{"compound": "CuFeRhO4", "space_group": "P4122", "method": "r2SCAN+U", "occupation n_3d per Cu atom": 9.3, "normalized first moment of the occupied Cu 3d projected density of states about the VBM [eV]": -3.88, "occupation n_3d per Fe atom": 5.7, "normalized first moment of the occupied Fe 3d projected density of states about the VBM [eV]": -6.73, "occupation n_4d per Rh atom": 7.3, "normalized first moment of the occupied Rh 4d projected density of states about the VBM [eV]": -2.59}
{"compound": "Na3Cu4S4", "space_group": "Pbam", "method": "DFT-r2SCAN", "occupation n_3d per Cu atom": 9.7, "centre of gravity of the occupied Cu 3d states with respect to the Fermi energy [eV]": -2.35, "occupation n_3p per S atom": 5.1, "centre of gravity of the occupied S 3p states with respect to the Fermi energy [eV]": -3.26}
{"compound": "W2RhIr", "space_group": "Pmmm", "method": "DFT-r2SCAN", "occupation n_5d per W atom": 4.9, "centre of gravity of the occupied W 5d states with respect to the Fermi energy [eV]": -3.19, "occupation n_4d per Rh atom": 8.2, "centre of gravity of the occupied Rh 4d states with respect to the Fermi energy [eV]": -3.36, "occupation n_5d per Ir atom": 7.8, "centre of gravity of the occupied Ir 5d states with respect to the Fermi energy [eV]": -3.77}
{"compound": "Dy6Ni2Sn", "space_group": "Immm", "method": "DFT-r2SCAN", "occupation n_5p per Sn atom": 3.1, "centre of gravity of the occupied Sn 5p states with respect to the Fermi energy [eV]": -2.46}
{"compound": "C10H8Br2CdN2", "space_group": "Pban", "method": "r2SCAN+rVV10", "occupation n_2p per N atom": 3.6, "normalized first moment of the occupied N 2p projected density of states about the VBM [eV]": -4.41, "occupation n_1s per H atom": 0.7, "normalized first moment of the occupied H 1s projected density of states about the VBM [eV]": -5.98, "occupation n_4d per Cd atom": 10, "normalized first moment of the occupied Cd 4d projected density of states about the VBM [eV]": -6.76}
{"compound": "BaPdIn5", "space_group": "P4/mmm", "method": "DFT-r2SCAN", "occupation n_5p per Ba atom": 5.9, "centre of gravity of the occupied Ba 5p states with respect to the Fermi energy [eV]": -13.35, "occupation n_4d per Pd atom": 9.3, "centre of gravity of the occupied Pd 4d states with respect to the Fermi energy [eV]": -3.32, "occupation n_5s per In atom": 1.3, "centre of gravity of the occupied In 5s states with respect to the Fermi energy [eV]": -5.08}
{"compound": "Er2Co3Ge5", "space_group": "C2/c", "method": "DFT-r2SCAN", "occupation n_5d per Er atom": 2.3, "centre of gravity of the occupied Er 5d states with respect to the Fermi energy [eV]": -3.25, "occupation n_3d per Co atom": 8.0, "centre of gravity of the occupied Co 3d states with respect to the Fermi energy [eV]": -1.93, "occupation n_4s per Ge atom": 1.4, "centre of gravity of the occupied Ge 4s states with respect to the Fermi energy [eV]": -9.23}
{"compound": "BaLaFe2O6", "space_group": "P4/mmm", "method": "r2SCAN+U", "occupation n_3d per Fe atom": 5.6, "centre of gravity of the occupied Fe 3d states with respect to the Fermi energy [eV]": -6.41, "occupation n_2p per O atom": 5.1, "centre of gravity of the occupied O 2p states with respect to the Fermi energy [eV]": -3.03}
{"compound": "YScCS", "space_group": "R3m", "method": "DFT-r2SCAN", "occupation n_4d per Y atom": 1.9, "occupation n_3d per Sc atom": 1.6, "occupation n_2p per C atom": 3.5, "centre of gravity of the occupied C 2p states with respect to the Fermi energy [eV]": -1.24, "occupation n_3p per S atom": 4.8, "centre of gravity of the occupied S 3p states with respect to the Fermi energy [eV]": -3.74}
{"compound": "C4H12Cl4FeN", "space_group": "Pma2", "method": "r2SCAN+rVV10", "occupation n_2p per N atom": 2.3, "normalized first moment of the occupied N 2p projected density of states about the VBM [eV]": -5.57, "occupation n_1s per H atom": 0.6, "normalized first moment of the occupied H 1s projected density of states about the VBM [eV]": -4.63, "occupation n_3d per Fe atom": 6.0, "normalized first moment of the occupied Fe 3d projected density of states about the VBM [eV]": -3.50}
{"compound": "Ru(HF2)F4", "space_group": "P-1", "method": "r2SCAN+rVV10", "occupation n_4d per Ru atom": 5.2, "normalized first moment of the occupied Ru 4d projected density of states about the VBM [eV]": -4.42, "occupation n_1s per H atom": 0.3, "normalized first moment of the occupied H 1s projected density of states about the VBM [eV]": -8.54, "occupation n_2p per F atom": 5.4, "normalized first moment of the occupied F 2p projected density of states about the VBM [eV]": -3.55}
{"compound": "Rh5Ir4Cu", "space_group": "P4/mmm", "method": "DFT-r2SCAN", "occupation n_4d per Rh atom": 8.2, "centre of gravity of the occupied Rh 4d states with respect to the Fermi energy [eV]": -3.25, "occupation n_5d per Ir atom": 7.8, "centre of gravity of the occupied Ir 5d states with respect to the Fermi energy [eV]": -3.77, "occupation n_3d per Cu atom": 9.7, "centre of gravity of the occupied Cu 3d states with respect to the Fermi energy [eV]": -2.70}
{"compound": "Pb2LaAgS4", "space_group": "Cmcm", "method": "r2SCAN+rVV10", "occupation n_4f per La atom": 0.2, "normalized first moment of the occupied La 4f projected density of states about the VBM [eV]": -1.72, "occupation n_3p per S atom": 4.7, "normalized first moment of the occupied S 3p projected density of states about the VBM [eV]": -2.53}
{"compound": "C8H12NO5PS2", "space_group": "P21/m", "method": "r2SCAN+rVV10", "occupation n_2p per C atom": 2.9, "normalized first moment of the occupied C 2p projected density of states about the VBM [eV]": -4.49, "occupation n_1s per H atom": 0.7, "normalized first moment of the occupied H 1s projected density of states about the VBM [eV]": -5.44, "occupation n_3p per P atom": 1.3, "normalized first moment of the occupied P 3p projected density of states about the VBM [eV]": -5.55}
{"compound": "Fr2CuCrSe4", "space_group": "Fddd", "method": "r2SCAN+rVV10", "occupation n_3d per Cu atom": 9.6, "centre of gravity of the occupied Cu 3d states with respect to the Fermi energy [eV]": -2.47, "occupation n_3d per Cr atom": 4.9, "centre of gravity of the occupied Cr 3d states with respect to the Fermi energy [eV]": -2.48, "occupation n_4p per Se atom": 4.7, "centre of gravity of the occupied Se 4p states with respect to the Fermi energy [eV]": -2.44}
{"compound": "KTl2BrF2", "space_group": "P21/m", "method": "r2SCAN+rVV10", "occupation n_4p per Br atom": 5.5, "normalized first moment of the occupied Br 4p projected density of states about the VBM [eV]": -1.37, "occupation n_2p per F atom": 5.7, "normalized first moment of the occupied F 2p projected density of states about the VBM [eV]": -3.09}
{"compound": "NiFe(PO4)2", "space_group": "R3", "method": "r2SCAN+U", "occupation n_2p per O atom": 5.0, "normalized first moment of the occupied O 2p projected density of states about the VBM [eV]": -2.99}
{"compound": "C4H5IN4O2", "space_group": "P-1", "method": "r2SCAN+rVV10", "occupation n_2p per C atom": 2.8, "normalized first moment of the occupied C 2p projected density of states about the VBM [eV]": -4.53, "occupation n_1s per H atom": 0.7, "normalized first moment of the occupied H 1s projected density of states about the VBM [eV]": -4.64, "occupation n_2p per O atom": 4.4, "normalized first moment of the occupied O 2p projected density of states about the VBM [eV]": -3.24}
{"compound": "Ba2LaIrO6", "space_group": "C2/m", "method": "DFT-r2SCAN", "occupation n_5p per Ba atom": 5.9, "centre of gravity of the occupied Ba 5p states with respect to the Fermi energy [eV]": -12.60, "occupation n_5d per La atom": 1.4, "centre of gravity of the occupied La 5d states with respect to the Fermi energy [eV]": -3.80, "occupation n_4f per La atom": 0.3, "centre of gravity of the occupied La 4f states with respect to the Fermi energy [eV]": -2.98}
{"compound": "BaCaFeF7", "space_group": "P2/c", "method": "r2SCAN+U", "occupation n_5p per Ba atom": 6.0, "normalized first moment of the occupied Ba 5p projected density of states about the VBM [eV]": -9.03, "occupation n_3d per Fe atom": 5.5, "normalized first moment of the occupied Fe 3d projected density of states about the VBM [eV]": -5.01, "occupation n_2p per F atom": 5.8, "normalized first moment of the occupied F 2p projected density of states about the VBM [eV]": -2.01}
{"compound": "Ba3Ca12Mg", "space_group": "P4/mmm", "method": "DFT-r2SCAN", "occupation n_5p per Ba atom": 6.0, "centre of gravity of the occupied Ba 5p states with respect to the Fermi energy [eV]": -14.39}
{"compound": "V2WMn3", "space_group": "P4/mmm", "method": "DFT-r2SCAN", "occupation n_3d per V atom": 3.9, "centre of gravity of the occupied V 3d states with respect to the Fermi energy [eV]": -2.07, "occupation n_5d per W atom": 5.1, "centre of gravity of the occupied W 5d states with respect to the Fermi energy [eV]": -2.79, "occupation n_3d per Mn atom": 5.8, "centre of gravity of the occupied Mn 3d states with respect to the Fermi energy [eV]": -2.47}
{"compound": "YZrPd2", "space_group": "Amm2", "method": "DFT-r2SCAN", "occupation n_4d per Y atom": 2.0, "centre of gravity of the occupied Y 4d states with respect to the Fermi energy [eV]": -2.47, "occupation n_4d per Zr atom": 2.8, "centre of gravity of the occupied Zr 4d states with respect to the Fermi energy [eV]": -2.14, "occupation n_4d per Pd atom": 9.2, "centre of gravity of the occupied Pd 4d states with respect to the Fermi energy [eV]": -3.73}
{"compound": "Ba3Pt3Ga8", "space_group": "Immm", "method": "DFT-r2SCAN", "occupation n_4p per Ga atom": 2.3, "centre of gravity of the occupied Ga 4p states with respect to the Fermi energy [eV]": -3.22}